* orthorhombic YPdGa in No. 62: PBE volume of the conventional unit cell 239.3 Å³, number of atoms in the cell 12
* orthorhombic Mg₂GeO₄ in No. 36: r2SCAN0 volume of the conventional unit cell 256.2 Å³, number of formula units Z 4, volume per atom 9.150 Å³
* TaNb2B6 in P6/mmm: r2SCAN volume of the conventional unit cell (9 atoms) 82.71 Å³
* orthorhombic SrCaMoO₅ in No. 19: r2SCAN volume of the conventional unit cell (32 atoms) 453.4 Å³
* triclinic Sn₂S₃Se in No. 2: r2SCAN+D3(BJ)-ATM volume of the conventional unit cell 293.0 Å³, number of atoms in the cell 12
* orthorhombic Sn in No. 74: GFN1-xTB (tight binding) (remark: doubtful) volume of the conventional unit cell (4 atoms) 89.82 Å³
* orthorhombic Fe₂Ni₂OsIr₇ in No. 35: HISS (remark: doubtful) volume of the conventional unit cell 648.6 Å³, number of formula units Z 4
* orthorhombic Rb₂MgSe₂ in No. 72: r2SCAN+rVV10 volume of the conventional unit cell 662.8 Å³, number of atoms in the cell 20, volume per atom 33.14 Å³
* tetragonal AcCuBi₂ in No. 139: r2SCAN+rVV10 volume of the conventional unit cell (16 atoms) 451.7 Å³
* orthorhombic BaHfTi₂O₇ in No. 74: r2SCAN volume of the conventional unit cell (44 atoms) 542.0 Å³
* rhombohedral W₂Co₃Cu₃ in No. 155: EAM (force field) volume of the conventional unit cell (hexagonal axes, Z = 3) 311.9 Å³
* TlIF6 in R-3m: WC volume of the conventional unit cell (hexagonal axes) 447.5 Å³, number of formula units Z 3
* monoclinic K₃ScH₂F₄ in No. 12: HSE06 volume of the conventional unit cell 361.7 Å³, number of formula units Z 2
* Cs3WO3F3 in R3: r2SCAN+D3(BJ) volume of the conventional unit cell (hexagonal axes, 30 atoms) 638.9 Å³, volume per atom 21.30 Å³
* LaEuIr2B2N2 in P4mm: r2SCAN volume of the conventional unit cell (Z = 1) 111.6 Å³
* monoclinic HfSi₅Ge₅C in No. 8: revPBE volume of the conventional unit cell 510.5 Å³, number of atoms in the cell 24
* BaCu2P2 in I4/mmm: r2SCAN+rVV10 volume of the conventional unit cell (Z = 2) 189.6 Å³
* tetragonal Ba₂BiH₂ in No. 139: PBEsol volume of the conventional unit cell 268.4 Å³, number of atoms in the cell 10
* cubic MgCu in No. 221: r2SCAN volume of the conventional unit cell 30.36 Å³, number of formula units Z 1
* orthorhombic Nb₂PbB₃ in No. 65: r2SCAN volume of the conventional unit cell 337.4 Å³, number of formula units Z 4, volume per atom 14.06 Å³
* GeH4 in Cmcm: rev-vdW-DF2 volume of the conventional unit cell (20 atoms) 176.4 Å³
* monoclinic Ni₃Te₄ in No. 12: PET-MAD-S 1.6 (machine-learned potential) volume of the conventional unit cell (14 atoms) 287.6 Å³, volume per atom 20.55 Å³
* trigonal HfNb₂RuN₄ in No. 156: PBEsol volume of the conventional unit cell 86.15 Å³, number of atoms in the cell 8
* In4As3Sb in Pmm2: rVV10 volume of the conventional unit cell (8 atoms) 254.5 Å³